Simulation summary

YGe2TaO8 [I-4m2, tetragonal] by r²SCAN => volume of the unit cell (Z = 2) 284.6 Å³
MgCN2 [C2/m] by LDA => volume of the unit cell 83.27 Å³, number of formula units Z 2, volume per atom 10.41 Å³
vacancy-ordered double perovskite Cs2PtI6 by rev-vdW-DF2 => volume of the unit cell (36 atoms) 1453 Å³
Hf2SnC MAX phase by SOGGA => volume of the unit cell (Z = 2) 134.4 Å³
Y3Mg [Pm-3m, cubic] by PET-OMat-S (machine-learned potential) => volume of the unit cell (4 atoms) 120.9 Å³
NiCu3Al4 [P4/mmm, tetragonal] by MACE-MPA-0 (machine-learned potential) (remark: doubtful: it relaxed to a cell whose proportions differ from the given one's by over 8%) => volume of the unit cell 103.2 Å³, number of formula units Z 1, volume per atom 12.90 Å³
Ni3Ag3Sn2 [P-4m2, tetragonal] by PET-OMat-S (machine-learned potential) => volume of the unit cell 126.8 Å³, number of formula units Z 1
CdZnO2 [P3m1] by PBEsol+D3 => volume of the unit cell (12 atoms) 165.8 Å³, volume per atom 13.81 Å³
SrMg2As2 [I4/mmm, tetragonal] by PET-MAD-S 1.6 (machine-learned potential) => volume of the unit cell (Z = 2) 243.5 Å³
Pr2NiCrO6 [P21/c, monoclinic] by r²SCAN+U => volume of the unit cell 233.4 Å³, number of formula units Z 2
NbSn2Te3SSe2 [Cm] by rVV10 => volume of the unit cell 533.4 Å³, number of atoms in the cell 18, volume per atom 29.63 Å³
Ba3P2S8 [P-3m1, trigonal] by r²SCAN => volume of the unit cell 337.2 Å³, number of atoms in the cell 13
BeCu4S5 [R3m, rhombohedral] by GGA-PBEsol => volume of the unit cell (hexagonal axes) 489.5 Å³, number of formula units Z 3, volume per atom 16.32 Å³
NaCl-type YS by GGA-PBEsol => volume of the unit cell (Z = 4) 162.6 Å³
Ti2Cu2GeSiSb2 [P-4m2, tetragonal] by GGA-PBEsol => volume of the unit cell (8 atoms) 130.9 Å³
Hg2GaF5 [Immm, orthorhombic] by GGA-PBE => volume of the unit cell 257.3 Å³, number of formula units Z 2